Simulation summary

* rock-salt SnTe (Fm-3m): PET-OMat-S (machine-learned potential) unit cell volume 262.7 Å³, number of formula units Z 4
* Ta2Zr (#194): DFT (r2SCAN) unit-cell volume 240.5 Å³, number of atoms in the cell 12
* AgRb2PO4 (#11): DFT (PBEsol) cell volume 261.4 Å³, number of atoms in the cell 16, volume per atom 16.34 Å³
* Rh6VW (#187): DFT (r2SCAN) volume of the conventional unit cell (8 atoms) 110.0 Å³
* full-Heusler Fe2MnSi: CHGNet 0.3.0 (machine-learned potential) conventional cell volume 174.3 Å³, number of atoms in the cell 16
* Al6RhTi (#123): rMS-RPBEl cell volume V 121.9 Å³, number of formula units Z 1, volume per atom 15.24 Å³
* Cu2Ag (#63): DFT (PBEsol) unit cell volume (Z = 4) 158.2 Å³
* CsGaSe2 (C2/c): DFT (r2SCAN) unit cell volume 559.8 Å³, number of formula units Z 4, volume per atom 34.99 Å³
* AgLiSe (#129): DFT (PBEsol) (remark: doubtful: the k-mesh, or the interpolation on it, may be too coarse) unit cell volume 103.4 Å³, number of formula units Z 2, volume per atom 17.24 Å³
* PtTe5 (#65): vdW-DF3-opt2 volume of the conventional unit cell 354.9 Å³, number of atoms in the cell 12
* CuFeBa4O6 (#12): DFT (r2SCAN) unit cell volume 420.9 Å³, number of formula units Z 2
* Bi3Mg4K (#63): r²SCAN+rVV10 cell volume V 1001 Å³, number of formula units Z 4
* V2MgCuO7 (#13): r²SCAN+U volume of the conventional unit cell 816.4 Å³, number of atoms in the cell 66
* MgNaPO3 (#63): DFT (PBEsol) cell volume 309.4 Å³, number of atoms in the cell 24
* IrPt2PdSi4 (Pm): DFT (PBE) unit-cell volume 120.3 Å³, number of atoms in the cell 8
* ZnGa2SiAs4 (I-42m): DFT (r2SCAN) volume of the unit cell 353.6 Å³, number of atoms in the cell 16
* Bi2PoSe2 (R3m): rVV10 conventional cell volume (hexagonal axes, Z = 3) 485.8 Å³, volume per atom 32.39 Å³
* Sr3BSbO3 (#194): DFT (PBEsol) cell volume V (16 atoms) 329.9 Å³
* ZrHfCd2N4 (#10): DFT (PBEsol) cell volume 100.4 Å³, number of formula units Z 1
* MgZnSeTe (Pmm2): WC unit-cell volume 112.4 Å³, number of atoms in the cell 4
* sodium indate (#166): BEEF-vdW conventional cell volume (hexagonal axes, 12 atoms) 156.2 Å³
* ZrRuPBr (Pmm2): PET-OMAD-S (machine-learned potential) volume of the unit cell 85.65 Å³, number of formula units Z 1
* Ag11Sb (#12): DFT (r2SCAN) conventional cell volume (48 atoms) 868.3 Å³
* GaZnAsTe (#31): r²SCAN+rVV10 cell volume V 201.2 Å³, number of atoms in the cell 8, volume per atom 25.15 Å³
* GaFe2P (#4): MACE-MPA-0 (machine-learned potential) unit-cell volume 92.49 Å³, number of formula units Z 2
* IrCo3Nb2 (#166): PET-OMat-S (machine-learned potential) unit cell volume (hexagonal axes, Z = 3) 244.5 Å³
* Sc2AsP (P4/nmm): DFT (r2SCAN) volume of the conventional unit cell 157.4 Å³, number of formula units Z 2
* Ga2In2SSe3 (#156): PBE+D3(BJ) cell volume 208.9 Å³, number of formula units Z 1
* B2 GaRu (#221): BEEF-vdW cell volume V (2 atoms) 28.10 Å³
* In2TeSe2 (P3m1): DFT (r2SCAN) unit cell volume 154.0 Å³, number of atoms in the cell 5
* disilicon carbide (#156): MACE-MPA-0 (machine-learned potential) volume of the unit cell (Z = 4) 153.3 Å³, volume per atom 12.77 Å³
* CaBaF4 (#123): DFT (r2SCAN) unit cell volume 98.88 Å³, number of formula units Z 1